Calculated properties

Ni3Pt2CoGeSi5 [Pmm2] by DFT (r2SCAN) → cell volume V 152.5 Å³, number of formula units Z 1
Be2CaP2 [P-3m1] by r2SCAN+rVV10 → unit cell volume (5 atoms) 79.55 Å³
MoLiCl4 [P2/c] by r2SCAN+rVV10 → unit-cell volume 258.4 Å³, number of formula units Z 2, volume per atom 21.53 Å³
VMn2PdP2 [Pmc21] by DFT (r2SCAN) → conventional cell volume (Z = 2) 164.5 Å³
monoclinic CuF2 [P21/c] by DFT (r2SCAN) → unit-cell volume (Z = 2) 68.88 Å³, volume per atom 11.48 Å³
Mo5W7 [C2/m] by DFT (r2SCAN) → cell volume 379.0 Å³, number of atoms in the cell 24
MgZn4S4O [Imm2] by DFT-PBEsol → conventional cell volume 355.4 Å³, number of formula units Z 2
ZnCu2GeTeS3 [Cm] by hybrid DFT (HSE06) → cell volume V 333.1 Å³, number of formula units Z 2, volume per atom 20.82 Å³